magnesium fluoride in Pa-3, no. 205, conduction-band electrons by HSE06 with spin–orbit coupling => Seebeck coefficient at 900 K (doping 1e+18 per cm³) -549 μV/K, Seebeck coefficient at 900 K (doping 1e+19 per cm³) -352 μV/K, Seebeck coefficient at 900 K (doping 1e+20 per cm³) -168 μV/K
Pd3YbB in Pm-3m, no. 221 by r²SCAN => sizes of spin moments (with spin-orbit coupling, Yb) 0.25 μB
In2Ag2TeSe3 in C2, no. 5 by r2SCAN+rVV10 => electron density of states mass 0.066 m_e, effective density of conduction states at 300 K 4.3e+17 per cm³, distance to the next conduction band 2.08 eV, hole mass 0.50 m_e, hole density of states mass 0.62 m_e, effective density of valence states at 300 K 1.2e+19 per cm³
InKRb2Br4 in P2/m, no. 10 by r2SCAN+rVV10 shifted to the HSE06 gap => onset of direct absorption at 1 per μm 3.96 eV, computed onset above band gap 0.13 eV, onset of direct absorption at 10 per μm 4.44 eV, direct absorption at 589 nm 0.00 per μm, efficiency of an ideal solar cell 0.5 μm thick by direct absorption 0.0 %
AlTiHf2C in P4/mmm, no. 123 by r²SCAN => states at the Fermi level 0.57 per eV per atom
BiLaCs2S4 in P2/m, no. 10 by r2SCAN+rVV10 => computed least direct gap 2.55 eV, computed band gap with spin-orbit coupling 1.76 eV
Mo3FeV4 in Fmmm, no. 69 by HSE06 => energy of formation 0.07 eV/atom
Li3TlN4O12 in R32, no. 155 by r²SCAN => mean Bader basin volume (Li) 3.4 Å³, mean Bader basin volume (Tl) 24.1 Å³, mean Bader basin volume (N) 5.6 Å³, mean Bader basin volume (O) 14.4 Å³
InAgSrBa in Amm2, no. 38 by r²SCAN => unscreened plasma energy of free electrons 3.22 eV, least unscreened plasma energy over polarisations 2.26 eV, lowest plasmon 8.42 eV, plasmonic quality −ε1/ε2 at 633 nm 0.42, sunlight absorbed by an opaque piece 43 %, daylight through a 10 nm film 47 %
TaLiO2 in P6_3/mmc, no. 194 by r2SCAN with HSE06 band edges => n type limit below conduction band 1.34 eV
Y3As2P in P-3m1, no. 164 by r²SCAN => interband ε2 (3 eV) 9.5, interband ε2 (5 eV) 9.2
RuZrHfN3 in P3m1, no. 156 by LDA => density of states within about 0.2 eV of the Fermi level 0.365 states/eV per atom
InNa5O4 in Pbca, no. 61 by r²SCAN => mean Bader basin volume (Na) 9.3 Å³, mean Bader basin volume (In) 17.4 Å³, mean Bader basin volume (O) 21.7 Å³
Ta4Nb2In3C3 in C2/c by r²SCAN => energy of formation -0.49 eV/atom
TaTi3C2 in R-3m, no. 166 by r²SCAN => elastic constant (C11) 339 GPa, elastic constant (C12) 103 GPa, elastic constant (C13) 85.9 GPa, elastic constant (C33) 289 GPa, elastic constant (C44) 15.4 GPa, elastic constant (C14) 42.1 GPa
CrPO4·H2O in C2/c by HSE06 => sizes of the largest moments within atomic spheres (Cr) 2.42 μB
Sb3Al on amorphous Al2O3 by r²SCAN (remark: a learned potential made the glass; this method failed a lab check: effective work function on HfO₂) => effective work function 4.30 eV
Al2ZnTe2Se2 in C2, no. 5 by r2SCAN+rVV10 => bulk modulus 42 GPa
Bi2Ca2Se5 in P-3m1, no. 164 by r²SCAN => r2SCAN gap without the coupling 1.23 eV
Ga2Pd in Fm-3m, no. 225 by r²SCAN => bulk modulus 111 GPa
Bi3Ba2 in P4/mbm, no. 127 by r2SCAN+rVV10 => states at Fermi level with spin-orbit coupling 0.88 per eV per atom
(010) Na2CsBO3 surface in Pmmn, no. 59, Na termination above CsBO3, from the bulk band edges by r²SCAN => surface electron affinity -1.98 eV
Ra2CePtO6 in Fm-3m by r²SCAN => volume 15.4 Å³/atom
TiBi2 in Fddd by r²SCAN => shear modulus 39 GPa, Young's modulus 100 GPa